PtSi2SrZn (I-4m2) / r2SCAN / product of resistivity and electron mean free path along the least favourable axis 15.9 ×10⁻¹⁶ Ω m²
C2NbV (Pmmm), m/n superlattice, m = 3, n = 3 / PBEsol / mean density of states in a window of roughly ±0.4 eV centred on EF 0.488 states/eV per atom / isotropic shear modulus μ (Hill approximation) 203.7 GPa / Young's modulus (Voigt–Reuss–Hill average) 503.7 GPa / Poisson's ratio (Voigt–Reuss–Hill average) 0.236 / vL (polycrystal) 9.174 km s⁻¹ / aggregate shear-wave velocity VS 5.391 km s⁻¹
AgCu2Ru3 (P4/mmm) / r2SCAN / enthalpy of formation 0.50 eV/atom
Ni2Pd3 (P4/nmm), double counting: fixed, bands: r2scan, kelvin: 600 / r²SCAN+DMFT at 600 K with a fixed double counting, paramagnetic / charge gap of the paramagnetic DMFT solution 0.0 eV / max. long-lived local moment mz (DMFT, PM phase) 0.41 Bohr magnetons / maximum root-mean-square z component of the instantaneous local moment in DMFT 1.05 Bohr magnetons
(10-10) In2La6Sb surface (P-62m), 22.6 Å thick layer / r2SCAN / mean distance to the closest neighbouring atom 3.283 Å / slab thickness d between the centres of the outermost atoms 20.70 Å / shortest interatomic distance d_min 3.192 Å
YCuAuGe2 (I-4m2) / r2SCAN / real relative permittivity (n² − k²) at 633 nm -1.2 / imaginary permittivity ε″ at 633 nm 15
AgPdAuF6 (P42nm) / r2SCAN / crystallographic density Dx 6.44 g/cc
ordered CdSe0.75S0.25 (Pmn21), F replacing S (F_S), under the most favorable growth conditions for the defect / r²SCAN+rVV10 with HSE06 band edges (remark: further charges may be stable) / ΔHf (EF = E_VBM + Eg/2) 0.55 eV
GaLaSn (Cc) / r2SCAN / reflectance dip wavelength 690 nm / reflectance R(λ_dip) 49 %
AlAs2Ga2N (P3m1) / PBEsol / lowest ω_opt(Γ) (< 0 if imaginary) 55.95 cm-1
NiGaP (F-43m) / SOGGA11 / lowest ω_opt(Γ) (< 0 if imaginary) 191.7 cm-1
AgMoO4Tl (P21/m) / r²SCAN shifted to the HSE06 gap / photon energy hν at the 1 per micron onset of direct absorption 3.65 eV / calculated absorption threshold measured from the band-gap energy 0.06 eV / photon energy hν at the 10 per micron onset of direct absorption 4.17 eV / direct-transition absorption coefficient α(589 nm) 0.00 per μm / maximum theoretical PV efficiency for a 0.5-micrometer-thick absorber (direct absorption only) 0.7 %
CaGaN3Sr2 (P4/mmm), shear strain of +3.6% between the [110] and [001] directions / r2SCAN / mean distance to the closest neighbouring atom 2.161 Å / min. Sr–1NN distance 2.395 Å / maximum first-shell bond length around strontium 2.690 Å
Pnma CaTiO3(010) covered by Fm-3m Cu(100) / r²SCAN+rVV10 / shortest distance across the interface 2.04 Å / dipole-induced potential shift at the interface 0.477 eV
tetragonal ammonium bromide / r²SCAN+rVV10 / avg. Bader vol. (N) 15.2 Å3 / avg. Bader vol. (H) 2.9 Å3 / avg. Bader vol. (Br) 37.4 Å3
Nb0.5Ta0.5Ge2 (P6222), random mixed crystal / r2SCAN / mixing energy per atom (ΔE_mix) -0.9 meV per atom / mixing enthalpy interaction parameter -0.011 eV per shared site / crystallographic density Dx 9.70 g/cc / departure of the cell volume from Vegard's law (positive if larger) 0.0 %
Ge4O9Sn (C2) / r2SCAN / enthalpy of formation -1.69 eV/atom
C16H6S6 (C2/c) / r²SCAN+D3(BJ) / min. S–1NN distance 1.721 Å / maximum first-shell bond length around sulfur 1.749 Å
Ge2MoNb2 (P4/mbm) / HSE06 / calculated Eg 0.00 eV
Rb3Tl3CoBr8 (R-3m) / r²SCAN+U+rVV10 / atomic volume 38.5 Å^3/atom
AgCa2In3 (Pmm2) / r2SCAN / atomic volume 25.8 Å^3/atom
La2BiO5 (C2) / r²SCAN shifted to the HSE06 gap / index of refraction at 30° to the a-axis for a wavelength of 589 nm 2.22 / n(589 nm) at 34° from c 2.25 / index of refraction for b-polarized light (589 nm) 2.26
AlSiSr2 (Amm2) / r2SCAN / 44 component of the elastic stiffness tensor in Voigt notation 26.6 GPa / 55 component of the elastic stiffness tensor in Voigt notation 27.7 GPa / 66 component of the elastic stiffness tensor in Voigt notation 37.6 GPa
I4/mmm SnF4(001) on F-43m AlAs(100) / r²SCAN+rVV10 / work of separation 2.56 J m⁻² / shortest distance across the interface 1.74 Å / dipole-induced potential shift at the interface 0.834 eV